Simulation summary

r²SCAN+rVV10 predicts that CsNd2CuSe4 (Cmcm) has a principal EFG component Vzz at the Cs site of -3.97 ×10²¹ V/m², an asymmetry parameter η of the Cs EFG tensor of 0.35, a Cs quadrupolar coupling constant CQ (absolute value) of 0.329 MHz, a highest Cs NQR frequency of 0.070 MHz, a principal EFG component Vzz at the Cu site of -2.55 ×10²¹ V/m² and an asymmetry parameter η of the Cu EFG tensor of 0.65. r²SCAN predicts that Rh2CrSi (I4/mmm, No. 139) has a principal EFG component Vzz at the Rh site of 2.32 ×10²¹ V/m², an asymmetry parameter η of the Rh EFG tensor of 0.00, a principal EFG component Vzz at the Cr site of -0.25 ×10²¹ V/m², an asymmetry parameter η of the Cr EFG tensor of 0.00, a Cr quadrupolar coupling constant CQ (absolute value) of 0.896 MHz and a highest Cr NQR frequency of 0.448 MHz. r²SCAN+U predicts that Co5AlO8 (R-3m) has a principal EFG component Vzz at the Al site of -0.95 ×10²¹ V/m², an asymmetry parameter η of the Al EFG tensor of 0.00, an Al quadrupolar coupling constant CQ (absolute value) of 3.37 MHz and a highest Al NQR frequency of 1.01 MHz. r²SCAN gives AgIn2S3Cl (R-3m, No. 166) a principal EFG component Vzz at the Cl site of -0.75 ×10²¹ V/m², an asymmetry parameter η of the Cl EFG tensor of 0.00, a Cl quadrupolar coupling constant CQ (absolute value) of 1.48 MHz and a highest Cl NQR frequency of 0.739 MHz. r²SCAN gives ScV3B8 (P6/mmm, No. 191) a principal EFG component Vzz at the Sc site of 1.86 ×10²¹ V/m², an asymmetry parameter η of the Sc EFG tensor of 0.00, a Sc quadrupolar coupling constant CQ (absolute value) of 9.88 MHz and a highest Sc NQR frequency of 2.12 MHz. r²SCAN+rVV10 gives Cd4Te3Se (P-43m) a principal EFG component Vzz at the Cd site of -0.45 ×10²¹ V/m², an asymmetry parameter η of the Cd EFG tensor of 0.00, a principal EFG component Vzz at the Te site of -6.27 ×10²¹ V/m², an asymmetry parameter η of the Te EFG tensor of 0.00 and a principal EFG component Vzz at the Se site of 0.00 ×10²¹ V/m². r²SCAN gives NiPt3B2 (C2/m, No. 12) a principal EFG component Vzz at the Ni site of -3.29 ×10²¹ V/m², an asymmetry parameter η of the Ni EFG tensor of 0.05, a Ni quadrupolar coupling constant CQ (absolute value) of 12.9 MHz and a highest Ni NQR frequency of 6.45 MHz. r²SCAN+rVV10 gives C4H5CdClN2O3 (P2_1/c, No. 14) a principal EFG component Vzz at the Cd site of -3.73 ×10²¹ V/m², an asymmetry parameter η of the Cd EFG tensor of 0.63, a principal EFG component Vzz at the Cl site of -5.16 ×10²¹ V/m², an asymmetry parameter η of the Cl EFG tensor of 0.67, a Cl quadrupolar coupling constant CQ (absolute value) of 10.2 MHz and a highest Cl NQR frequency of 5.46 MHz. r²SCAN predicts that Rh3Al (I4/mmm, No. 139) has a principal EFG component Vzz at the Al site of -0.25 ×10²¹ V/m², an asymmetry parameter η of the Al EFG tensor of 0.00, an Al quadrupolar coupling constant CQ (absolute value) of 0.892 MHz and a highest Al NQR frequency of 0.268 MHz. r²SCAN predicts that BaMgInGe2 (I-4m2, No. 119) has a principal EFG component Vzz at the Ba site of 5.30 ×10²¹ V/m², an asymmetry parameter η of the Ba EFG tensor of 0.00, a Ba quadrupolar coupling constant CQ (absolute value) of 30.2 MHz, a highest Ba NQR frequency of 15.1 MHz, a principal EFG component Vzz at the Mg site of -0.27 ×10²¹ V/m² and an asymmetry parameter η of the Mg EFG tensor of 0.00. r²SCAN predicts that Pt7Sn (Fm-3m, No. 225) has a principal EFG component Vzz at the Sn site of 0.00 ×10²¹ V/m². r²SCAN+rVV10 predicts that Tl3Sb2AsTe6 (C2/m, No. 12) has a principal EFG component Vzz at the Sb site of -1.26 ×10²¹ V/m², an asymmetry parameter η of the Sb EFG tensor of 0.16, a Sb quadrupolar coupling constant CQ (absolute value) of 16.6 MHz, a highest Sb NQR frequency of 4.95 MHz, a principal EFG component Vzz at the As site of -1.15 ×10²¹ V/m² and an asymmetry parameter η of the As EFG tensor of 0.55. r²SCAN predicts that LiBaPt2Sn2 (P-3m1, No. 164) has a principal EFG component Vzz at the Li site of 0.04 ×10²¹ V/m², a principal EFG component Vzz at the Ba site of -9.11 ×10²¹ V/m² and an asymmetry parameter η of the Ba EFG tensor of 0.00. r²SCAN predicts that ZnInGa4 (C2/m, No. 12) has a principal EFG component Vzz at the Zn site of -4.06 ×10²¹ V/m², an asymmetry parameter η of the Zn EFG tensor of 0.14, a Zn quadrupolar coupling constant CQ (absolute value) of 12.0 MHz, a highest Zn NQR frequency of 3.58 MHz, a principal EFG component Vzz at the In site of -2.41 ×10²¹ V/m² and an asymmetry parameter η of the In EFG tensor of 0.13. r²SCAN+rVV10 predicts that La5Sn2NTe (P4/mmm) has a principal EFG component Vzz at the Sn site of -0.14 ×10²¹ V/m², an asymmetry parameter η of the Sn EFG tensor of 0.00, a principal EFG component Vzz at the N site of 4.58 ×10²¹ V/m², an asymmetry parameter η of the N EFG tensor of 0.00, a N quadrupolar coupling constant CQ (absolute value) of 2.26 MHz and a highest N NQR frequency of 1.70 MHz. r²SCAN gives FeRhPt2 (P4/mmm, No. 123) a principal EFG component Vzz at the Fe site of 1.39 ×10²¹ V/m², an asymmetry parameter η of the Fe EFG tensor of 0.00 and an asymmetry parameter η of the Rh EFG tensor of 0.00. r²SCAN predicts that ScTiCu4ZnGa (P4/mmm) has a principal EFG component Vzz at the Zn site of 1.01 ×10²¹ V/m², an asymmetry parameter η of the Zn EFG tensor of 0.00, a Zn quadrupolar coupling constant CQ (absolute value) of 2.97 MHz, a highest Zn NQR frequency of 0.890 MHz, a principal EFG component Vzz at the Ga site of -0.39 ×10²¹ V/m² and an asymmetry parameter η of the Ga EFG tensor of 0.00. r²SCAN gives Sc3SiC (P4/mbm, No. 127) a principal EFG component Vzz at the Si site of 1.21 ×10²¹ V/m², an asymmetry parameter η of the Si EFG tensor of 0.69 and a principal EFG component Vzz at the C site of 0.02 ×10²¹ V/m². r²SCAN predicts that Li2PO2N (Cmc2_1, No. 36) has a principal EFG component Vzz at the O site of 8.58 ×10²¹ V/m², an asymmetry parameter η of the O EFG tensor of 0.03, an O quadrupolar coupling constant CQ (absolute value) of 5.31 MHz, a highest O NQR frequency of 1.59 MHz, a principal EFG component Vzz at the N site of 5.76 ×10²¹ V/m² and an asymmetry parameter η of the N EFG tensor of 0.58. r²SCAN predicts that cubic Rb2KScF6 has a principal EFG component Vzz at the Rb site of 0.00 ×10²¹ V/m², a principal EFG component Vzz at the K site of 0.00 ×10²¹ V/m², a principal EFG component Vzz at the Sc site of 0.00 ×10²¹ V/m², a principal EFG component Vzz at the F site of 0.97 ×10²¹ V/m² and an asymmetry parameter η of the F EFG tensor of 0.00. r²SCAN gives IrPd2Zn4 (I4/mmm, No. 139) a principal EFG component Vzz at the Pd site of -11.1 ×10²¹ V/m², an asymmetry parameter η of the Pd EFG tensor of 0.57, a Pd quadrupolar coupling constant CQ (absolute value) of 177 MHz, a highest Pd NQR frequency of 50.3 MHz, a principal EFG component Vzz at the Zn site of 8.34 ×10²¹ V/m² and an asymmetry parameter η of the Zn EFG tensor of 0.85. r²SCAN predicts that HfAu2Zn8 (Immm) has a principal EFG component Vzz at the Hf site of -11.4 ×10²¹ V/m², a Hf quadrupolar coupling constant CQ (absolute value) of 932 MHz and a highest Hf NQR frequency of 191 MHz. r²SCAN predicts that Cu2ZrTeSe2 (C2/m, No. 12) has a principal EFG component Vzz at the Zr site of -4.12 ×10²¹ V/m², an asymmetry parameter η of the Zr EFG tensor of 0.68, a Zr quadrupolar coupling constant CQ (absolute value) of 17.5 MHz, a highest Zr NQR frequency of 4.89 MHz, a principal EFG component Vzz at the Te site of -18.1 ×10²¹ V/m² and an asymmetry parameter η of the Te EFG tensor of 0.59. r²SCAN+rVV10 predicts that C13H10Br2FNO (P-1) has a principal EFG component Vzz at the O site of -17.5 ×10²¹ V/m², an asymmetry parameter η of the O EFG tensor of 0.28, an O quadrupolar coupling constant CQ (absolute value) of 10.9 MHz, a highest O NQR frequency of 3.21 MHz, a principal EFG component Vzz at the N site of 2.10 ×10²¹ V/m² and an asymmetry parameter η of the N EFG tensor of 0.24. r²SCAN predicts that CaAc2HfO6 (P2_1/c, No. 14) has a principal EFG component Vzz at the Hf site of 5.29 ×10²¹ V/m², an asymmetry parameter η of the Hf EFG tensor of 0.88, a Hf quadrupolar coupling constant CQ (absolute value) of 431 MHz and a highest Hf NQR frequency of 84.8 MHz. r²SCAN predicts that La12In3Al (P4/mmm, No. 123) has a principal EFG component Vzz at the Al site of -0.30 ×10²¹ V/m², an asymmetry parameter η of the Al EFG tensor of 0.00, an Al quadrupolar coupling constant CQ (absolute value) of 1.05 MHz and a highest Al NQR frequency of 0.315 MHz. r²SCAN predicts that Ru5Rh (Amm2, No. 38) has a principal EFG component Vzz at the Rh site of -0.58 ×10²¹ V/m² and an asymmetry parameter η of the Rh EFG tensor of 0.82. r²SCAN gives ThAg2P2 (P-3m1, No. 164) a principal EFG component Vzz at the Th site of 11.5 ×10²¹ V/m², an asymmetry parameter η of the Th EFG tensor of 0.00, a Th quadrupolar coupling constant CQ (absolute value) of 866 MHz, a highest Th NQR frequency of 260 MHz, a principal EFG component Vzz at the Ag site of 0.86 ×10²¹ V/m² and an asymmetry parameter η of the Ag EFG tensor of 0.00. r²SCAN+U predicts that BaMn2(P2O7)2 (P-1) has a principal EFG component Vzz at the Ba site of 13.8 ×10²¹ V/m², an asymmetry parameter η of the Ba EFG tensor of 0.22, a Ba quadrupolar coupling constant CQ (absolute value) of 78.8 MHz, a highest Ba NQR frequency of 39.7 MHz, a principal EFG component Vzz at the Mn site of -5.59 ×10²¹ V/m² and an asymmetry parameter η of the Mn EFG tensor of 0.21. r²SCAN+rVV10 gives C5H9ClI5N5O (P-1) a principal EFG component Vzz at the O site of -13.6 ×10²¹ V/m², an asymmetry parameter η of the O EFG tensor of 0.83, an O quadrupolar coupling constant CQ (absolute value) of 8.45 MHz, a highest O NQR frequency of 2.30 MHz, a principal EFG component Vzz at the Cl site of 2.69 ×10²¹ V/m² and an asymmetry parameter η of the Cl EFG tensor of 0.33. r²SCAN predicts that Rb3LaF6 (C2/m, No. 12) has a principal EFG component Vzz at the La site of -4.88 ×10²¹ V/m², an asymmetry parameter η of the La EFG tensor of 0.68, a La quadrupolar coupling constant CQ (absolute value) of 24.3 MHz and a highest La NQR frequency of 4.95 MHz. r²SCAN predicts that SrRhIrGa2 (I-4m2, No. 119) has a principal EFG component Vzz at the Ga site of -3.26 ×10²¹ V/m², an asymmetry parameter η of the Ga EFG tensor of 0.87, a Ga quadrupolar coupling constant CQ (absolute value) of 13.5 MHz and a highest Ga NQR frequency of 7.56 MHz.